Computed values

BeAl₂SnAs₄ [No. 82] by DFT (r2SCAN) => magnetic moment per formula unit 0.00 μB